Computed values

Formula, Space group, Method, Result
GaBiCa2O6, "P21/c, No. 14", r2SCAN, rms displacement along one axis at 298 K (Ca) 0.083 Å; rms displacement along one axis at 298 K (Bi) 0.056 Å; rms displacement along one axis at 298 K (Ga) 0.064 Å; rms displacement along one axis at 298 K (O) 0.084 Å
dibarium silicide (Ba2Si), "Fm-3m, No. 225", r2SCAN, rms displacement along one axis at 298 K (Ba) 0.139 Å; rms displacement along one axis at 298 K (Si) 0.129 Å
Ba3MgTaNbO9, P3m1, r2SCAN, rms displacement along one axis at 298 K (Ba) 0.076 Å; rms displacement along one axis at 298 K (Mg) 0.071 Å; rms displacement along one axis at 298 K (Ta) 0.053 Å; rms displacement along one axis at 298 K (Nb) 0.056 Å; rms displacement along one axis at 298 K (O) 0.082 Å
ScAgP2S6, "P-31c, No. 163", r2SCAN+rVV10, rms displacement along one axis at 298 K (Ag) 0.244 Å; rms displacement along one axis at 298 K (Sc) 0.107 Å; rms displacement along one axis at 298 K (P) 0.099 Å; rms displacement along one axis at 298 K (S) 0.117 Å
BaMn3P3O12, "Imma, No. 74", r2SCAN+U, rms displacement along one axis at 298 K (Ba) 0.089 Å; rms displacement along one axis at 298 K (Mn) 0.081 Å; rms displacement along one axis at 298 K (P) 0.070 Å; rms displacement along one axis at 298 K (O) 0.092 Å
ZnLa2S4, "Pnma, No. 62", r2SCAN+rVV10, rms displacement along one axis at 298 K (La) 0.111 Å; rms displacement along one axis at 298 K (Zn) 0.122 Å; rms displacement along one axis at 298 K (S) 0.114 Å
VCrO3, "R-3, No. 148", r2SCAN+U, rms displacement along one axis at 298 K (Cr) 0.053 Å; rms displacement along one axis at 298 K (V) 0.055 Å; rms displacement along one axis at 298 K (O) 0.065 Å
In2NiBiO6, "R3, No. 146", r2SCAN+U, rms displacement along one axis at 298 K (Bi) 0.072 Å; rms displacement along one axis at 298 K (Ni) 0.074 Å; rms displacement along one axis at 298 K (In) 0.071 Å; rms displacement along one axis at 298 K (O) 0.086 Å